crystal & space group & case & theory & result \\
\hline
tetragonal ordered Sn0.5Ge0.5As & I-42d & - & DFT (PBEsol) & mean density of states in a window of roughly ±0.4 eV centred on E_F 0.348 states/eV per atom; max. Γ phonon freq. (computed cell) 247.8 cm⁻¹ \\
monoclinic Ag10In3SnSb2 & Pm & neutral missing Sb atom (v(Sb)) (next to 5 Ag, 2 In and 2 Sn), 32-atom cell & r2SCAN meta-GGA & average outward breathing displacement of the defect's nearest neighbours -0.118 Å; maximum displacement of a host atom from its unrelaxed position 0.209 Å \\
ZnTe & P6422 & -1.2% biaxial strain in the (11-20) plane & r2SCAN meta-GGA & minimum optical phonon frequency ω_min at the Γ point (imaginary modes negative) 51.50 cm⁻¹ \\
monoclinic Ce3Pr2NdN6 & C2/m & - & r2SCAN meta-GGA & maximum ρλ over the transport axes 42.6 ×10⁻¹⁶ Ω m² \\